First-principles data

palladium(IV) chloride (C2/c)
functional: r²SCAN+rVV10
volume of the unit cell: 460.2 Å³
number of formula units Z: 4

CrSO₃F (Pnma)
functional: PBE+U
volume of the conventional unit cell: 369.1 Å³
number of formula units Z: 4